First-principles data

monoclinic Sr2CdSn3 (space group Cm, monoclinic)
functional: DFT (PBEsol)
softest optical mode frequency at q = 0 (negative if unstable): 53.68 cm⁻¹
EPC constant λ: 0.497
electron mean free path at 300 K: 4.359 nm

calcite-type aluminium orthoborate (space group R-3c, rhombohedral), (01-12) slab, top layer a half layer of BO, then O, from the bulk band edges
functional: hybrid DFT (HSE06)
surface ionisation energy: 9.7 eV

PbSnS2 (space group P21/c), sheet, 1 layer
functional: BEEF-vdW
remark: doubtful: it includes the strain energy of another functional's geometry
enthalpy of formation: -0.5 eV/atom

Ba2Pd6CuGe (space group C2/m)
functional: DFT (r2SCAN)
ε2^inter(0.5 eV): 26
ε2^inter(0.75 eV): 19
ε2^inter(1 eV): 17
ε2^inter(1.25 eV): 16
ε2^inter(1.5 eV): 21
ε2^inter(2 eV): 19

rhombohedral SrLa3Pt8 (space group R3m, rhombohedral)
functional: DFT (r2SCAN)
dNN(Pt–Pt): 2.75 Å
minimum lanthanum–platinum bond distance d_min: 3.21 Å
minimum strontium–platinum bond distance d_min: 3.24 Å

MgZnAl3 (space group P21/m)
functional: DFT (r2SCAN)
Zn 3d orbital occupancy per atom: 9.9
barycentre of the filled part of the Zn 3d band referenced to the Fermi energy: -7.93 eV
Al 3p orbital occupancy per atom: 2.5
barycentre of the filled part of the Al 3p band referenced to the Fermi energy: -3.92 eV

tetragonal vanadium oxyphosphate (space group P4/nmm, tetragonal), initial space group P4/n
functional: LDA+U
total energy with respect to the P4/nmm structure: 0.00 meV atom⁻¹

tetragonal MoRu2Ni (space group P4/mmm, tetragonal), at the lattice parameters of NbRu2Ni
functional: hybrid DFT (HSE06)
theoretical Eg: 0.0 eV

rhombohedral Sc8As3PTe4 (space group R-3m, rhombohedral)
functional: DFT (r2SCAN)
Re εr at 633 nm wavelength: 6.4
imaginary part of the dielectric function at 633 nm: 8.6

orthorhombic Sc3IrGe3 (space group Cmcm, orthorhombic)
functional: DFT (r2SCAN)
average partial charge on scandium by Bader partitioning: 1.53 e
average partial charge on iridium by Bader partitioning: -1.52 e
average partial charge on germanium by Bader partitioning: -1.03 e

MgNi7P2 (space group I4/mmm)
functional: DFT (r2SCAN)
elastic shear modulus: 79.7 GPa
E: 208 GPa
Poisson coefficient: 0.31
calculated density: 7.07 g/cc
K: 178 GPa
universal anisotropic index: 0.07

tetragonal HfZrPd (space group P4/mmm, tetragonal)
functional: DFT (r2SCAN)
C_abs/V of a small sphere in water (400–700 nm): 13 μm²/μm³
C_abs/V of a small sphere in water (700–1350 nm): 4.5 μm²/μm³

Ba2InSbO6 (space group Fm-3m), at 300 K
functional: DFT (r2SCAN)
50% quantile of the κL-weighted phonon frequency distribution for a 100 nm grain size: 109 cm⁻¹
90% quantile of the κL-weighted phonon frequency distribution for a 100 nm grain size: 321 cm⁻¹

Pt8In (space group I4/mmm)
functional: MACE-MPA-0 (machine-learned potential)
c44: 67.74 GPa
polycrystalline Poisson's ratio ν (Hill average): 0.389
isotropic aggregate VP: 3.913 km/s
transverse sound velocity vt of the polycrystalline aggregate: 1.666 km/s
θD from the mean sound velocity: 222.2 K

rhombohedral Fe6CoPt (space group R-3m, rhombohedral)
functional: DFT (r2SCAN)
Re εr at 633 nm wavelength: -4.1
imaginary part of the dielectric function at 633 nm: 20

tetragonal CaY2Si2 (space group P4/mbm, tetragonal)
functional: DFT (r2SCAN)
cell volume per atom: 24 A^3/atom

Fe(110) on Nb2O5(100) (B-type pentoxide structure)
functional: r2SCAN+rVV10
interfacial distance: 1.59 Å

monoclinic ZrIr (space group P21/m, monoclinic)
functional: DFT (r2SCAN)
DOS at the Fermi level (SOC included): 0.51 per eV per atom
cohesive energy with SOC: 6.92 eV/atom

monoclinic indium tribromide (space group C2/m, monoclinic)
functional: HSEsol
theoretical smallest direct gap: 4.02 eV

triclinic Cs6NiSi2S8 (space group P-1, triclinic)
functional: r2SCAN+rVV10
cell volume per atom: 33 A^3/atom

tetragonal La2NiSb4 (space group P-4m2, tetragonal)
functional: DFT (r2SCAN)
rms Fermi velocity √⟨v_F²⟩: 0.52 ×10⁶ m/s
Allen–Dynes logarithmically averaged phonon energy: 11 meV
α²F(ω)/ω-weighted RMS phonon energy: 13 meV
EPC constant λ × second moment of the phonon energy ⟨ω²⟩: 68 meV²
phonon energy at which the cumulative electron-phonon coupling λ(ω) reaches half its total: 12 meV
ħω_max: 29 meV

tetragonal Ba2RhCuN (space group P4/mmm, tetragonal)
functional: r2SCAN+rVV10
PDOS(EF) of barium 5d orbitals per eV per atom of Ba: 0.48
PDOS(EF) of rhodium 4d orbitals per eV per atom of Rh: 0.42
PDOS(EF) of copper 3d orbitals per eV per atom of Cu: 0.034
PDOS(EF) of nitrogen 2p orbitals per eV per atom of N: 0.24

RhSnSbO6 (space group P42nm), at 600 K
functional: DFT (r2SCAN)
intragrain lattice thermal conductivity along a for a grain size of 100 nm: 9.0 W/(m K)
grain-interior phonon thermal conductivity parallel to b at 100 nm grain size: 9.0 W/(m K)
lattice thermal conductivity κL of an individual 100 nm crystallite along the c axis: 11 W/(m K)

monoclinic ordered BeZn0.5Cd0.5S2 (space group Pm, monoclinic)
functional: optPBE-vdW
VRH shear modulus G: 37.12 GPa
isotropic Young's modulus in the Voigt–Reuss–Hill (VRH) scheme: 95.08 GPa
polycrystalline Poisson's ratio ν (Hill average): 0.281
isotropic aggregate VP: 5.784 km/s
transverse sound velocity vt of the polycrystalline aggregate: 3.193 km/s